* tetragonal BCaNNi (P4/nmm, tetragonal): r²SCAN softest optical mode frequency at q = 0 (negative if unstable) 143.9 1/cm
* trigonal CdMgS₃Sn (P3m1, trigonal), biaxial ε∥ = +1%, (11-20) plane: HSE06 softest optical mode frequency at q = 0 (negative if unstable) 48.15 1/cm